DFT results

[DFT (r2SCAN)] Br2 Li1 Na1 [P4/mmm]: volume of the conventional unit cell (4 atoms) = 95.37 Å³
[SevenNet-l3i5 (machine-learned potential)] N2 Ti1 Zr1 [P-3m1]: volume of the unit cell (4 atoms) = 45.68 Å³, volume per atom = 11.42 Å³